First-principles data

At the r2SCAN level, tetragonal Sc₅Co₂Ir (space group I4/mcm, No. 140) shows a cell volume of 589.1 Å³ and a number of formula units Z of 4.
At the SevenNet-l3i5 (machine-learned potential) level, tetragonal Mg₄ZnSe₅ (space group I4̄m2, No. 119) shows a volume of the conventional unit cell of 527.1 Å³ and a number of atoms in the cell of 20.
At the PBEsol level, monoclinic KAgAcScSe₄ (space group P2/m, No. 10) shows a unit cell volume (Z = 1) of 210.4 Å³.
According to PBE, tetragonal Cs₂SnBr₂I₄ (space group I4/mmm, No. 139) has a unit-cell volume of 800.2 Å³ and a number of atoms in the cell of 18.
According to r2SCAN, orthorhombic NaLiB₄O₇ (space group Fdd2, No. 43) has a unit cell volume (208 atoms) of 1912 Å³ and a volume per atom of 9.190 Å³.
At the HSE06 level, MgHgSn2As4 (space group I-4) shows a volume of the conventional unit cell of 447.3 Å³ and a number of formula units Z of 2.
According to rev-vdW-DF2, cubic Rb₄IBr₃ (space group Pm3̄m, No. 221) has a conventional cell volume of 343.8 Å³ and a number of formula units Z of 1.
At the r2SCAN level, tetragonal Cs₂TeCl₄Br₂ (space group I4/mmm, No. 139) shows a unit cell volume (18 atoms) of 621.1 Å³.